{"formula": "RhSbS4", "sg": "C2/m", "xc": "HSE06 + spin-orbit coupling", "Seebeck coefficient at zero doping and 900 K with 1/τ(E) ∝ DOS(E) [μV K⁻¹]": 390}
{"formula": "Se5 Sn1", "sg": "C2/m", "xc": "HSE06 + spin-orbit coupling", "Seebeck coefficient at zero doping and 600 K with 1/τ(E) ∝ DOS(E) [μV K⁻¹]": -575, "Seebeck coefficient at zero doping and 900 K with 1/τ(E) ∝ DOS(E) [μV K⁻¹]": -406}
{"formula": "Th3P4-type Th3Sb4", "xc": "HSE06 + spin-orbit coupling", "Seebeck coefficient at zero doping and 300 K with 1/τ(E) ∝ DOS(E) [μV K⁻¹]": -118, "Seebeck coefficient at zero doping and 600 K with 1/τ(E) ∝ DOS(E) [μV K⁻¹]": -97, "Seebeck coefficient at zero doping and 900 K with 1/τ(E) ∝ DOS(E) [μV K⁻¹]": -78}
{"formula": "Ba3 Cu2 K2 S10 Sb2", "sg": "C2/m", "xc": "r2SCAN + spin-orbit coupling", "remark": "The undoped crystal's own electrons and holes change the coefficient by 10 μV/K or more up to 10¹⁸ per cm³ at 900 K, and the second set's often at heavier doping and lower temperature too. Those values hang on the gap, and on giving electrons and holes the same relaxation time. r2SCAN usually makes a gap too narrow", "Seebeck coefficient at zero doping and 900 K with 1/τ(E) ∝ DOS(E) [μV K⁻¹]": -526}
{"formula": "S2 Sb2 Se1", "sg": "R-3m", "xc": "HSE06 + spin-orbit coupling", "Seebeck coefficient at zero doping and 600 K with 1/τ(E) ∝ DOS(E) [μV K⁻¹]": -629, "Seebeck coefficient at zero doping and 900 K with 1/τ(E) ∝ DOS(E) [μV K⁻¹]": -427}
{"formula": "Li2AgSn2", "sg": "I41/amd", "xc": "r2SCAN + spin-orbit coupling", "remark": "The undoped crystal's own electrons and holes change the coefficient by 10 μV/K or more up to 10²¹ per cm³ at 300 K, up to 10²¹ at 600 K and up to 10²¹ at 900 K, and the second set's often at heavier doping and lower temperature too. Those values hang on the overlap, and on giving electrons and holes the same relaxation time. r2SCAN can close a real gap", "Seebeck coefficient at zero doping and 600 K with 1/τ(E) ∝ DOS(E) [μV K⁻¹]": -11, "Seebeck coefficient at zero doping and 900 K with 1/τ(E) ∝ DOS(E) [μV K⁻¹]": -12}
{"formula": "PbS2", "sg": "Pa-3", "xc": "HSE06 + spin-orbit coupling", "Seebeck coefficient at zero doping and 600 K with 1/τ(E) ∝ DOS(E) [μV K⁻¹]": 664, "Seebeck coefficient at zero doping and 900 K with 1/τ(E) ∝ DOS(E) [μV K⁻¹]": 524}
{"formula": "hafnium silicon selenide", "sg": "P4/nmm", "xc": "r2SCAN + spin-orbit coupling", "remark": "The undoped crystal's own electrons and holes change the coefficient by 10 μV/K or more up to 10²¹ per cm³ at 300 K, up to 10²¹ at 600 K and up to 10²¹ at 900 K, and the second set's often at heavier doping and lower temperature too. Those values, of which some even have their sign reversed, hang on the overlap, and on giving electrons and holes the same relaxation time. r2SCAN can close a real gap. HSE06 gives these bands no gap", "Seebeck coefficient at zero doping and 300 K with 1/τ(E) ∝ DOS(E) [μV K⁻¹]": 5, "Seebeck coefficient at zero doping and 600 K with 1/τ(E) ∝ DOS(E) [μV K⁻¹]": 11, "Seebeck coefficient at zero doping and 900 K with 1/τ(E) ∝ DOS(E) [μV K⁻¹]": 16}
{"formula": "Hf1 Se4 Ti1", "sg": "P2/m", "xc": "HSE06 + spin-orbit coupling", "Seebeck coefficient at zero doping and 300 K with 1/τ(E) ∝ DOS(E) [μV K⁻¹]": 452, "Seebeck coefficient at zero doping and 600 K with 1/τ(E) ∝ DOS(E) [μV K⁻¹]": 244, "Seebeck coefficient at zero doping and 900 K with 1/τ(E) ∝ DOS(E) [μV K⁻¹]": 175}
{"formula": "ZrSiSe", "sg": "P4/nmm", "xc": "HSE06 + spin-orbit coupling", "Seebeck coefficient at zero doping and 900 K with 1/τ(E) ∝ DOS(E) [μV K⁻¹]": 21}
{"formula": "Cu1 Ge1 P1 S1", "sg": "R3m", "xc": "HSE06 + spin-orbit coupling", "Seebeck coefficient at zero doping and 300 K with 1/τ(E) ∝ DOS(E) [μV K⁻¹]": -560, "Seebeck coefficient at zero doping and 600 K with 1/τ(E) ∝ DOS(E) [μV K⁻¹]": -319, "Seebeck coefficient at zero doping and 900 K with 1/τ(E) ∝ DOS(E) [μV K⁻¹]": -233}
{"formula": "MgHg3S4", "sg": "P-43m", "xc": "HSE06 + spin-orbit coupling", "Seebeck coefficient at zero doping and 900 K with 1/τ(E) ∝ DOS(E) [μV K⁻¹]": -717}
{"formula": "Rh1 Te1 Y1", "sg": "F-43m", "xc": "HSE06 + spin-orbit coupling", "Seebeck coefficient at zero doping and 600 K with 1/τ(E) ∝ DOS(E) [μV K⁻¹]": 87, "Seebeck coefficient at zero doping and 900 K with 1/τ(E) ∝ DOS(E) [μV K⁻¹]": 168}
{"formula": "Ca5Ga2As6", "sg": "Pbam", "xc": "HSE06 + spin-orbit coupling", "Seebeck coefficient at zero doping and 600 K with 1/τ(E) ∝ DOS(E) [μV K⁻¹]": -400, "Seebeck coefficient at zero doping and 900 K with 1/τ(E) ∝ DOS(E) [μV K⁻¹]": -230}
{"formula": "Ag1 Cu1 In2 S4", "sg": "I-4", "xc": "HSE06 + spin-orbit coupling", "Seebeck coefficient at zero doping and 900 K with 1/τ(E) ∝ DOS(E) [μV K⁻¹]": -682}
{"formula": "Cu2 Ge1 Hg1 S2 Te2", "sg": "Fmm2", "xc": "r2SCAN + spin-orbit coupling", "remark": "The undoped crystal's own electrons and holes change the coefficient by 10 μV/K or more up to 10²⁰ per cm³ at 300 K, up to 10²⁰ at 600 K and up to 10²¹ at 900 K, and the second set's often at heavier doping and lower temperature too. Those values, of which some even have their sign reversed, hang on the overlap, and on giving electrons and holes the same relaxation time. r2SCAN can close a real gap. HSE06 gives these bands a gap of 0.40 eV", "Seebeck coefficient at zero doping and 300 K with 1/τ(E) ∝ DOS(E) [μV K⁻¹]": -90, "Seebeck coefficient at zero doping and 600 K with 1/τ(E) ∝ DOS(E) [μV K⁻¹]": -80, "Seebeck coefficient at zero doping and 900 K with 1/τ(E) ∝ DOS(E) [μV K⁻¹]": -71}
{"formula": "B4 Hf1 Ir3", "sg": "P63/m", "xc": "HSE06 + spin-orbit coupling", "Seebeck coefficient at zero doping and 300 K with 1/τ(E) ∝ DOS(E) [μV K⁻¹]": 30, "Seebeck coefficient at zero doping and 600 K with 1/τ(E) ∝ DOS(E) [μV K⁻¹]": 28, "Seebeck coefficient at zero doping and 900 K with 1/τ(E) ∝ DOS(E) [μV K⁻¹]": 23}
{"formula": "rubidium tetrabromoaurate(III)", "sg": "P21/c", "xc": "r2SCAN + spin-orbit coupling", "remark": "The undoped crystal's own electrons and holes change the coefficient by 10 μV/K or more up to 10¹⁸ per cm³ at 900 K, and the second set's often at heavier doping and lower temperature too. Those values hang on the gap, and on giving electrons and holes the same relaxation time. r2SCAN usually makes a gap too narrow; The holes are so heavy that they may hop rather than move in bands, which the calculation assumes", "Seebeck coefficient at zero doping and 900 K with 1/τ(E) ∝ DOS(E) [μV K⁻¹]": -376}
{"formula": "Ca3PbH2", "sg": "Cmcm", "xc": "HSE06 + spin-orbit coupling", "Seebeck coefficient at zero doping and 300 K with 1/τ(E) ∝ DOS(E) [μV K⁻¹]": -197, "Seebeck coefficient at zero doping and 600 K with 1/τ(E) ∝ DOS(E) [μV K⁻¹]": -171, "Seebeck coefficient at zero doping and 900 K with 1/τ(E) ∝ DOS(E) [μV K⁻¹]": -170}
{"formula": "Mo2 O11 V2", "sg": "R-3m", "xc": "HSE06 + spin-orbit coupling", "Seebeck coefficient at zero doping and 900 K with 1/τ(E) ∝ DOS(E) [μV K⁻¹]": -925}
{"formula": "Cd4TeSe3", "sg": "Pmm2", "xc": "HSE06 + spin-orbit coupling", "Seebeck coefficient at zero doping and 600 K with 1/τ(E) ∝ DOS(E) [μV K⁻¹]": -970, "Seebeck coefficient at zero doping and 900 K with 1/τ(E) ∝ DOS(E) [μV K⁻¹]": -648}
{"formula": "Ba2 Bi1 O4", "sg": "P1", "xc": "HSE06 + spin-orbit coupling", "Seebeck coefficient at zero doping and 300 K with 1/τ(E) ∝ DOS(E) [μV K⁻¹]": -290, "Seebeck coefficient at zero doping and 600 K with 1/τ(E) ∝ DOS(E) [μV K⁻¹]": -130, "Seebeck coefficient at zero doping and 900 K with 1/τ(E) ∝ DOS(E) [μV K⁻¹]": -93}
{"formula": "P6 S18 Zn4", "sg": "C2/m", "xc": "r2SCAN + spin-orbit coupling", "Seebeck coefficient at zero doping and 900 K with 1/τ(E) ∝ DOS(E) [μV K⁻¹]": 466}
{"formula": "Ag2 In2 Se3 Te1", "sg": "C2", "xc": "r2SCAN + spin-orbit coupling", "remark": "The undoped crystal's own electrons and holes change the coefficient by 10 μV/K or more up to 10¹⁸ per cm³ at 600 K and up to 10¹⁹ at 900 K, and the second set's often at heavier doping and lower temperature too. Those values, of which some even have their sign reversed, hang on the gap, and on giving electrons and holes the same relaxation time. r2SCAN usually makes a gap too narrow. HSE06 gives these bands a gap of 0.85 eV", "Seebeck coefficient at zero doping and 300 K with 1/τ(E) ∝ DOS(E) [μV K⁻¹]": -624, "Seebeck coefficient at zero doping and 600 K with 1/τ(E) ∝ DOS(E) [μV K⁻¹]": -301, "Seebeck coefficient at zero doping and 900 K with 1/τ(E) ∝ DOS(E) [μV K⁻¹]": -192}